W2C (space group Pbcn) | r²SCAN | permittivity at 633 nm (ε1) -3.1 | permittivity at 633 nm (ε2) 18
calcium magnesium germanide Ca$_{3}$Mg$_{4}$Ge$_{4}$ (space group No. 71) | r²SCAN | permittivity at 633 nm (ε1) 26 | permittivity at 633 nm (ε2) 17
Rb2UPuSe6 (space group Fm-3m) | r²SCAN+rVV10 | permittivity at 633 nm (ε1) 4.2 | permittivity at 633 nm (ε2) 3.7
intermetallic FeNiPd$_{4}$ (space group No. 65) | r²SCAN | permittivity at 633 nm (ε1) -15 | permittivity at 633 nm (ε2) 26
scandium rhodium telluride Sc$_{7}$Rh$_{2}$Te$_{2}$ (space group No. 44) | r²SCAN | permittivity at 633 nm (ε1) 1.1 | permittivity at 633 nm (ε2) 12
intermetallic La$_{4}$Ni$_{2}$Ag$_{5}$ (space group No. 10) | r²SCAN | permittivity at 633 nm (ε1) -4.0 | permittivity at 633 nm (ε2) 16
AgAuTe (space group C2/m) | r²SCAN+rVV10 | permittivity at 633 nm (ε1) 14 | permittivity at 633 nm (ε2) 12
hexagonal AlPdGd | r²SCAN | permittivity at 633 nm (ε1) -2.5 | permittivity at 633 nm (ε2) 16
C14 Laves phase Li2Ca (space group P63/mmc) | r²SCAN | permittivity at 633 nm (ε1) -9.7 | permittivity at 633 nm (ε2) 1.6
strontium gallium silicide Sr$_{2}$Ga$_{3}$Si (space group No. 69) | r²SCAN | permittivity at 633 nm (ε1) 13 | permittivity at 633 nm (ε2) 18
rubidium silver palladium bromide Rb$_{3}$Ag$_{2}$PdBr$_{9}$ (space group No. 164) | r²SCAN+rVV10 | permittivity at 633 nm (ε1) -1.4 | permittivity at 633 nm (ε2) 3.4
intermetallic MgPtSn (space group No. 62) | r²SCAN | permittivity at 633 nm (ε1) -3.7 | permittivity at 633 nm (ε2) 15